DFT results

When CoAuIn [No. 74] is calculated with GGA-PBEsol, the volume of the conventional unit cell (12 atoms) is 215.5 Å³. When Ta3NbTc4 [No. 229] is calculated with r2SCAN meta-GGA, the volume of the conventional unit cell is 255.4 Å³, the number of formula units Z is 2 and the volume per atom is 15.96 Å³. When V6FeAu [Pm-3] is calculated with MACE-MPA-0 (machine-learned potential), the volume of the conventional unit cell is 107.5 Å³, the number of formula units Z is 1 and the volume per atom is 13.44 Å³. We ran PET-OMat-S (machine-learned potential) on Cd2SSe [No. 31] and found that its volume of the conventional unit cell is 223.6 Å³ and its number of formula units Z is 2. When metallic silver [No. 229] is calculated with GGA-PBE, the volume of the conventional unit cell is 35.88 Å³ and the number of atoms in the cell is 2. When Ta2ZrGe6 [No. 21] is calculated with r2SCAN meta-GGA, the volume of the conventional unit cell is 299.1 Å³ and the number of formula units Z is 2. When GeSb2Se4 [No. 166] is calculated with r²SCAN+rVV10, the volume of the conventional unit cell (hexagonal axes) is 539.4 Å³, the number of atoms in the cell is 21 and the volume per atom is 25.68 Å³. When beta-stannous sulfide is calculated with DFT-LDA, the volume of the conventional unit cell (8 atoms) is 181.2 Å³ and the volume per atom is 22.65 Å³. We ran TPSS on BaLa3Pd [Pm-3m] and found that its volume of the conventional unit cell (5 atoms) is 201.8 Å³. We ran r2SCAN meta-GGA on Nb4GaC2N [No. 187] and found that its volume of the conventional unit cell is 103.3 Å³, its number of atoms in the cell is 8 and its volume per atom is 12.91 Å³. When Sr3Zn3BiAs2H3 [No. 146] is calculated with r²SCAN+D3(BJ)-ATM, the volume of the conventional unit cell (hexagonal axes, Z = 3) is 704.1 Å³. We ran DFT-LDA on PdPtSi2 [No. 11] and found that its volume of the conventional unit cell is 116.2 Å³ and its number of formula units Z is 2. We ran GGA-PBEsol on Zr6Ge2B [No. 189] and found that its volume of the conventional unit cell (Z = 1) is 166.3 Å³. When Ba2AuSi [No. 160] is calculated with PET-MAD-S 1.6 (machine-learned potential), the volume of the conventional unit cell (hexagonal axes) is 478.3 Å³, the number of atoms in the cell is 12 and the volume per atom is 39.85 Å³. When TiNbO4 [No. 115] is calculated with GGA-PBE, the volume of the conventional unit cell (Z = 1) is 63.35 Å³ and the volume per atom is 10.56 Å³. When IrZnBi [No. 139] is calculated with r2SCAN meta-GGA, the volume of the conventional unit cell is 227.0 Å³ and the number of atoms in the cell is 12.